ScAl(BO₃)₂ (R3̄, rhombohedral), 300 K; DFT (r2SCAN); median mean free path of heat carriers 45 nm; median phonon group velocity (heat-carrying modes) 5.1 km/s; median heat-carrier lifetime 8.0 ps